- beryllium telluride in F-43m, #216: HSE06 smallest HSE06 direct gap between the top two valence bands near the band edge 0.00 eV